{"formula": "GaN", "case": "F–As defect pair (F_i–As_N)", "xc": "r²SCAN", "remark": "As_N–F_i can rearrange into a lower defect", "metastable ε(0/-) − Ev [eV]": 0.92}